DFT results

BaAs2Cl8 in C2/m by rev-vdW-DF2 -> cell volume V 607.6 Å³, number of formula units Z 2, volume per atom 27.62 Å³
zinc nickel manganese oxide ZnNiMnO4 in Imma by r2SCAN -> cell volume V 281.7 Å³, number of atoms in the cell 28
NaCuHgTe2 in P-4m2 by PBEsol -> conventional cell volume (Z = 1) 139.1 Å³
Al5NAsP2Sb in Cm by HSE06 -> cell volume (20 atoms) 396.0 Å³, volume per atom 19.80 Å³
GdMgTl2 intermetallic in Fm-3m by LDA -> volume of the conventional unit cell 384.0 Å³, number of atoms in the cell 16
molybdenum copper boride MoCu2B4 in Immm by PBEsol -> unit cell volume (Z = 2) 122.7 Å³, volume per atom 8.763 Å³
Hg3SeTe2 in P3m1 by PET-OMat-S (machine-learned potential) -> volume of the conventional unit cell 209.3 Å³, number of formula units Z 1, volume per atom 34.89 Å³
cubic ZrO2 by MACE-MPA-0 (machine-learned potential) -> unit cell volume 137.2 Å³, number of formula units Z 4, volume per atom 11.44 Å³
Na2AuGa3 in Cm by r2SCAN -> conventional cell volume 244.1 Å³, number of formula units Z 2
GaPSe3Te in P1 by LDA -> conventional cell volume 153.7 Å³, number of formula units Z 1
diamond-cubic Ge in Fd-3m by SCAN -> cell volume 182.2 Å³, number of atoms in the cell 8
magnesium zinc sulfide MgZnS2 in R3m by PBEsol -> unit cell volume (hexagonal axes) 250.1 Å³, number of atoms in the cell 12, volume per atom 20.84 Å³
titanium tungsten carbide TiW2C2 in Immm by HSE06 -> cell volume V 115.9 Å³, number of atoms in the cell 10
barium silver copper antimonide BaAgCuSb2 in P4/nmm by PET-OMat-S (machine-learned potential) -> cell volume V (Z = 2) 256.5 Å³
CsPO2 in P3121 by TPSS -> unit cell volume 305.1 Å³, number of atoms in the cell 12
tin silicide SnSi2 in C2/m by PET-OMAD-S (machine-learned potential) -> cell volume V (12 atoms) 290.5 Å³